First-principles data

* NaBr (110)/La2O2Te (103) heterointerface: r2SCAN+rVV10 with HSE06 band edges valence band step from the substrate to the film -2.77 eV, conduction band step from the substrate to the film -0.0510 eV
* P63/mmc TaS2(0001) on R-3m CuCrO2(11-20): r2SCAN+rVV10 (remark: this method failed a lab check: work of separation) interface separation energy 0.899 J/m^2
* simmonsite Na2LiAlF6: r2SCAN wavenumber ν̃ of the most intense IR line 588 1/cm, integrated molar absorption coefficient of the strongest IR band 322 km/mol, ΣI_IR 2551 km/mol, maximum polar-mode LO frequency ω_LO 699 1/cm
* CsBiSnBr6 (cesium bismuth tin bromide) (P312, No. 149): r2SCAN+rVV10 formation energy relative to the convex hull 58 meV per atom, cohesive energy per atom 2.82 eV/atom, density ρ 4.18 g/cm^3, DFT+SOC formation energy -1.033 eV/atom
* Ca2CuO3 (calcium copper oxide) (Immm, No. 71), ε_[001] = +1%, uniaxial: HSE06 minimum optical phonon frequency ω_min at the Γ point (imaginary modes negative) 160.3 1/cm
* Cs4CeSm3S8 (cesium cerium samarium sulfide) (R-3m, No. 166): r2SCAN+rVV10 magnetic moment at the cerium sites with the 4f moments of samarium omitted 0.99 Bohr magnetons
* Y2Ru2Ge (C2/c): r2SCAN average interband contribution to Im(ε) in the 800–2500 nm range 36
* ThSnCl6 (thorium tin chloride) (P-31c, No. 163): r2SCAN+rVV10 formation energy relative to the convex hull 75 meV per atom, cohesive energy per atom 4.21 eV/atom, density ρ 3.85 g/cm^3, DFT+SOC formation energy -1.995 eV/atom
* Ni3Pd2Se8 (nickel palladium selenide) (C2/m, No. 12): r2SCAN real part of the dielectric constant at a wavelength of 633 nm -3.6, ε″(633 nm) 19
* ZrMoS4 (zirconium molybdenum sulfide) (Pmmn, No. 59): r2SCAN (remark: doubtful: it includes the strain energy of another functional's geometry) formation energy from the elements -1.17 eV/atom
* SrMg2Bi2 (0001)/LaCuOS (101): r2SCAN+rVV10 interface separation energy 0.98 J/m^2, minimum interfacial distance 1.99 Å, interface dipole Δ -0.07 eV
* cubic perovskite SrZrO3, (100) surface: band alignment in G0W0 (on r2SCAN's bands) (remark: about 1.3 eV more on a face of like energy; the crystal distorts in a learned potential) surface ionization energy (G0W0) 6.01 eV, G0W0 electron affinity of the most stable surface 0.49 eV
* intermetallic InGa (P-6m2, No. 187): SevenNet-l3i5 (machine-learned potential) (remark: doubtful: it relaxed to a cell whose proportions differ from the given one's by over 8%) average volume per atom 23.3 Å3/atom
* Ba6PuO8 (barium plutonium oxide) (Fm-3m, No. 225): r2SCAN shifted to the HSE06 gap direct absorption edge (α = 10 μm⁻¹) 5.86 eV, optical absorption coefficient for vertical transitions at a wavelength of 589 nm 0.00 per μm, photovoltaic efficiency limit of a 0.5 μm film from direct optical transitions 1.0 %
* intermetallic ZrAg5 (P4/mmm, No. 123), Cu_Ag center (site 3 of 3), substituted fraction x = 1/20: r2SCAN+rVV10 DOS near E_F (about ±0.4 eV) 0.473 states/eV per atom
* Gd2S3-type Y2O3 (Pnma, No. 62), V_Y center, 4c (0.18, 0.25, 0.2): r2SCAN with HSE06 band edges (remark: further charges may be stable) number of unpaired spins in charge state +1 2, number of unpaired spins in charge state -2 1, number of unpaired spins in charge state -3 0.00